Computed values

DFT (r2SCAN) predicts that Cs5Zr2Br2F11 (I4/mmm, No. 139) has a volume of the unit cell of 1074 Å³ and a number of atoms in the cell of 40.
DFT (r2SCAN) predicts that Zr5Se4 (I4/m, No. 87) has a volume of the unit cell (18 atoms) of 400.1 Å³.
PBE+D3(BJ) gives Hf4ZrSe9Te (P3m1) a volume of the unit cell of 369.7 Å³ and a number of formula units Z of 1.
hybrid DFT (HSE06) predicts that Zn(OH)F (Pnma) has a volume of the unit cell (Z = 4) of 153.3 Å³.
HISS gives MgY2Zn (Fm-3m, No. 225) a volume of the unit cell of 404.3 Å³, a number of formula units Z of 4 and a volume per atom of 25.27 Å³.
DFT (LDA) gives hexagonal MnCoGe a volume of the unit cell of 68.23 Å³ and a number of atoms in the cell of 6.
hybrid DFT (HSE06) gives Sr2H3Br (P-3m1, No. 164) a volume of the unit cell (Z = 1) of 108.8 Å³.
r2SCAN+rVV10 predicts that MgCdZn2Te4 (I-4, No. 82) has a volume of the unit cell of 494.7 Å³, a number of formula units Z of 2 and a volume per atom of 30.92 Å³.
HSE06+D3(BJ) gives 3R-MoSe2 a volume of the unit cell (hexagonal axes) of 169.3 Å³ and a number of atoms in the cell of 9.
HSE03 predicts that TiTaSb (I4/mmm, No. 139) has a volume of the unit cell (12 atoms) of 231.1 Å³.
DFT-PBE predicts that ordered Sn1.5Ge0.5SiN4 (Pm, No. 6) has a volume of the unit cell (14 atoms) of 192.0 Å³ and a volume per atom of 13.72 Å³.
DFT (r2SCAN) gives Ir5RhCo10 (C222) a volume of the unit cell (Z = 2) of 398.2 Å³.
DFT-PBEsol predicts that Ta10NiPt (C2/m, No. 12) has a volume of the unit cell of 403.2 Å³, a number of atoms in the cell of 24 and a volume per atom of 16.80 Å³.
PBE+D3 gives ordered Cs0.75Rb0.25H (Pm-3m, No. 221) a volume of the unit cell (8 atoms) of 248.1 Å³ and a volume per atom of 31.02 Å³.
r2SCAN+rVV10 gives Y2PTe (C2/m, No. 12) a volume of the unit cell (Z = 2) of 205.4 Å³ and a volume per atom of 25.67 Å³.
DFT-PBEsol gives ordered Hf0.5Zr0.5O2 (P21, No. 4) a volume of the unit cell of 132.7 Å³ and a number of atoms in the cell of 12.
rev-vdW-DF2 gives Sn2PtSe5S (Cm, No. 8) a volume of the unit cell of 431.4 Å³ and a number of formula units Z of 2.
hybrid DFT (HSE06) gives YNi (P21/m) (remark: doubtful: it relaxed to a cell whose proportions differ from the given one's by over 8%) a volume of the unit cell of 80.01 Å³ and a number of formula units Z of 2.
PET-OMat-S (machine-learned potential) gives Cu3TaSeS2Te (Cm, No. 8) a volume of the unit cell of 367.2 Å³, a number of formula units Z of 2 and a volume per atom of 22.95 Å³.
DFT (r2SCAN) gives PdAuTeO6 (C2/c, No. 15) a volume of the unit cell of 451.1 Å³ and a number of atoms in the cell of 36.
PET-OMat-S (machine-learned potential) gives BaCuSb (P63/mmc, No. 194) a volume of the unit cell of 177.3 Å³ and a number of formula units Z of 2.
r2SCAN+rVV10 predicts that Rb2TlAgCl6 (P21/c, No. 14) has a volume of the unit cell (Z = 2) of 557.4 Å³.
DFT-PBEsol gives CoFe2Se4 (C2/m, No. 12) a volume of the unit cell (Z = 2) of 213.8 Å³.
DFT-PBEsol predicts that GaAlNSb (R3m, No. 160) has a volume of the unit cell (hexagonal axes, 12 atoms) of 219.4 Å³ and a volume per atom of 18.28 Å³.